{"compound": "hexagonal Ti3CdB4", "space_group": "P-6m2", "method": "DFT (r2SCAN)", "unit-cell volume [Å³]": 89.60, "number of formula units Z": 1}
{"compound": "cubic CuGaAl", "space_group": "F-43m", "method": "DFT (PBEsol)", "unit-cell volume [Å³]": 186.0, "number of formula units Z": 4}
{"compound": "2H-CuInO2", "space_group": "P63/mmc", "method": "optB86b-vdW+U", "unit-cell volume (8 atoms) [Å³]": 111.1}
{"compound": "orthorhombic BaSnBi2", "space_group": "Cmcm", "method": "DFT (PBEsol)", "unit-cell volume [Å³]": 536.9, "number of formula units Z": 4}
{"compound": "tetragonal Ga2Se2Te", "space_group": "I4_1md", "method": "DFT (PBEsol)", "unit-cell volume (20 atoms) [Å³]": 563.4}
{"compound": "MnScCrTe4", "space_group": "Imma", "method": "r2SCAN+rVV10", "unit-cell volume (28 atoms) [Å³]": 805.6}
{"compound": "cubic ordered GaSb0.25As0.75", "space_group": "P-43m", "method": "DFT (PBE)", "unit-cell volume (8 atoms) [Å³]": 202.0}
{"compound": "millerite (NiS)", "method": "revPBE+D3", "remark": "D3 may have made this false", "unit-cell volume (hexagonal axes) [Å³]": 237.6, "number of formula units Z": 9}
{"compound": "trigonal MgCdCa8Se10", "space_group": "P3m1", "method": "DFT (r2SCAN)", "unit-cell volume (20 atoms) [Å³]": 617.3}
{"compound": "orthorhombic Fe2Ni", "space_group": "Cmcm", "method": "DFT (r2SCAN)", "unit-cell volume [Å³]": 138.8, "number of atoms in the cell": 12}
{"compound": "trigonal Zn2Hg4SSe5", "space_group": "P3m1", "method": "PET-MAD-S 1.6+D3(BJ) (machine-learned potential)", "unit-cell volume (Z = 1) [Å³]": 315.1}
{"compound": "Ga2SnO4", "space_group": "Ama2", "method": "DFT (r2SCAN)", "unit-cell volume [Å³]": 417.5, "number of atoms in the cell": 28}
{"compound": "tetragonal KNaAgSbS4", "space_group": "I-4", "method": "r2SCAN+rVV10", "unit-cell volume (16 atoms) [Å³]": 409.9}
{"compound": "hexagonal ZrNiGa", "space_group": "P-62m", "method": "DFT (PBEsol)", "unit-cell volume (Z = 3) [Å³]": 137.6}
{"compound": "tetragonal Gd2O2ICl", "space_group": "P4mm", "method": "r2SCAN+rVV10", "unit-cell volume [Å³]": 124.5, "number of formula units Z": 1, "volume per atom [Å³]": 20.75}
{"compound": "L12 Fe3Al", "method": "SevenNet-l3i5 (machine-learned potential)", "unit-cell volume [Å³]": 48.52, "number of formula units Z": 1}
{"compound": "monoclinic ZrPdSe4", "space_group": "P2/m", "method": "rev-vdW-DF2", "unit-cell volume [Å³]": 135.5, "number of formula units Z": 1, "volume per atom [Å³]": 22.59}
{"compound": "monoclinic KHfO3", "space_group": "C2/c", "method": "DFT (r2SCAN)", "unit-cell volume [Å³]": 650.3, "number of formula units Z": 8, "volume per atom [Å³]": 16.26}
{"compound": "tetragonal Sc2Au2SnGe", "space_group": "P-4m2", "method": "DFT (LDA)", "unit-cell volume [Å³]": 122.9, "number of atoms in the cell": 6, "volume per atom [Å³]": 20.49}
{"compound": "tetragonal GeBi2Se2Te2", "space_group": "I-4m2", "method": "DFT (r2SCAN)", "unit-cell volume (14 atoms) [Å³]": 435.5, "volume per atom [Å³]": 31.11}
{"compound": "orthorhombic Sr2InN", "space_group": "Cmcm", "method": "rev-vdW-DF2", "unit-cell volume [Å³]": 411.5, "number of formula units Z": 4}
{"compound": "CeAcVN4", "space_group": "Cmcm", "method": "DFT (r2SCAN)", "unit-cell volume (Z = 4) [Å³]": 390.6, "volume per atom [Å³]": 13.95}
{"compound": "Sc2GaAlO6", "space_group": "R3", "method": "DFT (r2SCAN)", "unit-cell volume (hexagonal axes) [Å³]": 312.3, "number of formula units Z": 3}
{"compound": "tetragonal LiLa2AuO2Te2", "space_group": "P-4m2", "method": "r2SCAN+D3(BJ)", "unit-cell volume (Z = 1) [Å³]": 170.7, "volume per atom [Å³]": 21.34}
{"compound": "SrIn2SnO6", "space_group": "R3", "method": "DFT (r2SCAN)", "unit-cell volume (hexagonal axes, 30 atoms) [Å³]": 407.4}
{"compound": "rhombohedral Zr2PSe2", "space_group": "R-3m", "method": "vdW-DF-cx", "unit-cell volume (hexagonal axes) [Å³]": 324.8, "number of atoms in the cell": 15}
{"compound": "cubic SrLaFeTiO6", "space_group": "F-43m", "method": "DFT (r2SCAN)", "unit-cell volume [Å³]": 481.3, "number of formula units Z": 4, "volume per atom [Å³]": 12.03}
{"compound": "lonsdaleite Ge", "method": "AM05", "unit-cell volume (4 atoms) [Å³]": 92.77}
{"compound": "RbPbMgCl6", "space_group": "P-31c", "method": "r2SCAN+rVV10", "unit-cell volume [Å³]": 558.5, "number of formula units Z": 2}
{"compound": "PbFCl-type PbFI", "method": "rev-vdW-DF2", "unit-cell volume (Z = 2) [Å³]": 159.3, "volume per atom [Å³]": 26.54}
{"compound": "rhombohedral Y2PbSnO6", "space_group": "R-3", "method": "DFT (r2SCAN)", "unit-cell volume (hexagonal axes, 30 atoms) [Å³]": 460.5}
{"compound": "orthorhombic HfTaGe", "space_group": "Pnma", "method": "BEEF-vdW", "unit-cell volume (12 atoms) [Å³]": 220.1}